First-principles data

* Li₂O (No. 225): PBE+D3(BJ) unit-cell volume (Z = 4) 96.11 Å³
* HfSi (No. 65): LDA unit-cell volume (Z = 2) 66.52 Å³, volume per atom 16.63 Å³
* Nd2Fe15Ga2 (R-3m): PBE unit-cell volume (hexagonal axes, Z = 3) 786.6 Å³
* BAl3N2As2 (Cmm2): PBEsol unit-cell volume (Z = 2) 219.8 Å³
* CuFePd₂ (No. 123): r2SCAN unit-cell volume 54.01 Å³, number of atoms in the cell 4
* Ga3Al2BAs6 (P3m1): PET-OMAD-S (machine-learned potential) unit-cell volume 254.9 Å³, number of formula units Z 1
* In₂NSc₆ (No. 225): vdW-DF-cx unit-cell volume (36 atoms) 707.5 Å³, volume per atom 19.65 Å³
* Al₃B₂GaN₆ (No. 157): PET-MAD-S 1.6 (machine-learned potential) unit-cell volume 106.8 Å³, number of formula units Z 1
* AlGa₄N₄P (No. 160): HSE12s unit-cell volume (hexagonal axes, 30 atoms) 378.7 Å³
* F₄PbRb₂ (No. 55): r2SCAN unit-cell volume (14 atoms) 300.2 Å³, volume per atom 21.44 Å³
* B₆Co₂₁Tb₂ (No. 225): PBE unit-cell volume 1213 Å³, number of formula units Z 4, volume per atom 10.46 Å³
* Nb4Mn (I4/m): PBEsol unit-cell volume 160.9 Å³, number of formula units Z 2
* ordered Ti₃Ni₂In₀.₅Ga₀.₅ (No. 139): PET-OMat-S (machine-learned potential) unit-cell volume 358.5 Å³, number of atoms in the cell 24
* Al₅BGa₂N₈ (No. 156): SevenNet-0 (machine-learned potential) unit-cell volume (16 atoms) 165.5 Å³
* Al₅As₃N₂ (No. 44): PBEsol unit-cell volume 335.4 Å³, number of formula units Z 2
* Al₂INaS₃ (No. 8): PET-MAD-S 1.6 (machine-learned potential) unit-cell volume (Z = 2) 371.2 Å³, volume per atom 26.52 Å³